Computed values

formula, symmetry, case, theory, average volume per atom [A^3/atom]
Sc₃As₂S, P-3m1, +3.6% equibiaxial strain in (0001), PET-OMAD-S (machine-learned potential), 19.7